{"formula": "MnPd4Zn5", "sg": "P4/mmm, No. 123", "xc": "r²SCAN", "Mn 3d electron count per atom (filled states)": 5.7, "occupied Mn 3d band centre relative to EF [eV]": -3.29, "Pd 4d electron count per atom (filled states)": 9.6, "occupied Pd 4d band centre relative to EF [eV]": -3.32, "Zn 3d electron count per atom (filled states)": 10, "occupied Zn 3d band centre relative to EF [eV]": -7.50}
{"formula": "CSi2Sn5", "sg": "Cmm2, No. 35", "xc": "r²SCAN", "minimum optical phonon frequency ω_min at the Γ point (imaginary modes negative) [1/cm]": -67.76}